First-principles data

BiSb3Te6 (space group R3m, No. 160) by PBE+D3 => unit-cell volume (hexagonal axes, 30 atoms) 1005 Å³
tricopper silicide (space group Fm-3m, No. 225) by PET-OMat-S (machine-learned potential) => unit-cell volume 192.7 Å³, number of formula units Z 4, volume per atom 12.05 Å³
tritin tetranitride (space group P31c, No. 159) by PET-OMAD-S (machine-learned potential) => unit-cell volume 473.3 Å³, number of formula units Z 4, volume per atom 16.90 Å³
InSb2S4Cl (space group C2/m, No. 12) by MS2 => unit-cell volume 796.2 Å³, number of atoms in the cell 32, volume per atom 24.88 Å³
SnSi3Ge4 (space group P-43m) by DFT (PBE) => unit-cell volume (8 atoms) 191.6 Å³
6R-tantalum(IV) selenide (space group R3m, No. 160) by PBE+D3(BJ) => unit-cell volume (hexagonal axes) 377.0 Å³, number of formula units Z 6
FePt4 (space group C2, No. 5) by r2SCAN meta-GGA => unit-cell volume (20 atoms) 298.0 Å³
Ba2ZnPAs (space group P21/m, No. 11) by r2SCAN meta-GGA => unit-cell volume (10 atoms) 315.9 Å³
FrKBr2 (space group R-3m) by HSE06 hybrid DFT => unit-cell volume (hexagonal axes) 531.8 Å³, number of atoms in the cell 12
half-Heusler TiIrSb by DFT (PBEsol) => unit-cell volume (Z = 4) 227.6 Å³
Ba2PdHfO6 (space group Fm-3m, No. 225) by r2SCAN meta-GGA => unit-cell volume 544.8 Å³, number of formula units Z 4
BaSrBiTaO6 (space group P21, No. 4) by HSE06 hybrid DFT => unit-cell volume (20 atoms) 307.2 Å³, volume per atom 15.36 Å³
RbLiTa2O6 (space group Pmm2, No. 25) by SevenNet-0 (machine-learned potential) => unit-cell volume 131.9 Å³, number of formula units Z 1, volume per atom 13.19 Å³
Zr3TiO8 (space group P1, No. 1) by r²SCAN+rVV10 => unit-cell volume 136.3 Å³, number of formula units Z 1
Si4Ge3Sn (space group Pm, No. 6) by DFT (PBEsol) => unit-cell volume 180.1 Å³, number of formula units Z 1
indium metaphosphate (space group P-1, No. 2) by HSE06 hybrid DFT => unit-cell volume (Z = 2) 405.1 Å³, volume per atom 15.58 Å³